Calculated properties

PBEsol on HSE06 bands + spin-orbit coupling run on AlBP2 (P-4m2) finished: longitudinal hole mobility μh (along the stress, T = 300 K) = 405.0 cm² V⁻¹ s⁻¹